Simulation summary

Cs3Li2Cl5 (space group Imm2) by r²SCAN+rVV10 -> total magnetic moment 0.00 μB per formula unit
trigonal Li₅Ag₁₅Po₃ (space group P-3) by DFT (r2SCAN) -> total magnetic moment per formula unit 0.00 μB
pyrochlore Lu2Ti2O7 (space group Fd-3m) by hybrid DFT (HSE06) -> magnetic moment per formula unit 0.00 μB
orthorhombic NaNi₃₄Zn₂₃GaGe₅ (space group Cmmm) by DFT (r2SCAN) -> net magnetic moment 0.00 μB/formula unit
monoclinic AuGaSiO₅ (space group P2/m) by DFT (r2SCAN) -> net magnetic moment 0.00 μB per formula unit
trigonal MnHgSSe (space group P3m1) by DFT (PBEsol) (remark: another spin order may be lower) -> total magnetic moment 4.98 μB/formula unit
CsHS4 (space group P1) by r²SCAN+rVV10 -> magnetic moment per formula unit 0.00 μB
tetragonal MnCuZn₆ (space group P4/mmm) by DFT (LDA) -> total magnetization per formula unit 2.88 μB
tetragonal Ca₅Pt₂Bi (space group I4/mcm) by DFT (PBE) -> total spin moment per formula unit 0.00 μB
tetragonal MgPd₆Cu₂ (space group P4₂/mnm) by DFT (r2SCAN) -> magnetic moment per formula unit 0.00 μB
cubic Ni₄InSb₁₂ (space group Im-3) by DFT (r2SCAN) -> total magnetic moment 0.00 μB per formula unit
Hf2CO2 (space group P-3m1) by r²SCAN+rVV10 -> total spin moment per formula unit 0.00 μB